Calculated properties

PET-OMat-S (machine-learned potential) gives HfAuAl (F-43m, #216) a lowest optical phonon frequency at Γ (imaginary shown as negative) of 153.3 cm-1.
HSE gives CoB (Pnma, #62) (+0.8% biaxial strain parallel to (001)) a lowest optical phonon frequency at Γ (imaginary shown as negative) of 188.4 cm-1.
DFT-LDA gives Al4NAs2Sb (I-4) a lowest optical phonon frequency at Γ (imaginary shown as negative) of 100.4 cm-1.
PET-MAD-S 1.6 (machine-learned potential) predicts that YTaIr2Sb2 (Pmn21, #31) has a lowest optical phonon frequency at Γ (imaginary shown as negative) of 58.69 cm-1.
HSE predicts that Fr2Tl2I3Br (Pm, #6) (+2% strain applied along the [001] axis) has a lowest optical phonon frequency at Γ (imaginary shown as negative) of 12.55 cm-1.
MACE-MPA-0+D3(BJ) (machine-learned potential) gives Sc2Si4O11 (P-1, #2) (same cell size and shape as Al2Si4O11) a lowest optical phonon frequency at Γ (imaginary shown as negative) of -173.3 cm-1.
r²SCAN gives TiCuAl2 (P4/mmm, #123) (same cell size and shape as ScCuAl2) a lowest optical phonon frequency at Γ (imaginary shown as negative) of 114.0 cm-1.
GGA-PBEsol gives AuCuS (Cmcm) a lowest optical phonon frequency at Γ (imaginary shown as negative) of 51.14 cm-1.
AM05 gives Pb2In2O5 (P4/mmm, #123) a lowest optical phonon frequency at Γ (imaginary shown as negative) of -173.8 cm-1.
GGA-PBEsol predicts that K2CdTe2 (Ibam, #72) has a lowest optical phonon frequency at Γ (imaginary shown as negative) of 44.37 cm-1, an orientationally averaged electronic relative permittivity εr,∞ of 5.038 and an orientationally averaged refractive index in the long-wavelength limit of 2.244.
MACE-MPA-0 (machine-learned potential) predicts that double perovskite Ba2ScNbO6 has a lowest optical phonon frequency at Γ (imaginary shown as negative) of 95.06 cm-1.
GGA-PBEsol predicts that Al5P2AsSb2 (I-4m2, #119) has a lowest optical phonon frequency at Γ (imaginary shown as negative) of 51.24 cm-1.
GGA-PBEsol predicts that Sr3TiAl2O9 (P-3m1, #164) (+1% biaxial strain parallel to (0001)) has a lowest optical phonon frequency at Γ (imaginary shown as negative) of 124.9 cm-1.
AM05 predicts that B11 TiAg (P4/nmm, #129) has a lowest optical phonon frequency at Γ (imaginary shown as negative) of 96.65 cm-1.
HSE predicts that K2Au (P6/mmm, #191) has a lowest optical phonon frequency at Γ (imaginary shown as negative) of -55.81 cm-1.
PET-MAD-S 1.6 (machine-learned potential) gives Be3Cd5S8 (R3m, #160) a lowest optical phonon frequency at Γ (imaginary shown as negative) of 21.31 cm-1, a κl,avg (300 K) of 2.423 W/mK, a κL (⊥ c, 300 K) of 2.484 W/mK, a κL along the c axis at 300 K of 2.300 W/mK and a lattice thermal conductivity (κxx + κyy + κzz)/3 at 300 K with one isotope per element of 2.458 W/mK.